C$_{4}$H$_{6}$O$_{3}$ [P2$_{1}$/c, no. 14] was studied in r2SCAN+rVV10, where its effective mass m$_{n}$* for electrons 2° away from the c axis equals 1.9 mₑ, its electron effective mass m$_{e}$* along the b direction equals 2.5 mₑ and its effective electron mass at 2° to the a* axis equals 5.1 mₑ. Within HSE06, a boron vacancy (VB) in stillwellite-type BaBPO$_{5}$ is found to have a (0/1+) charge transition level above the VBM of 1.35 eV and a donor ionization energy (0/1+) of 6.18 eV.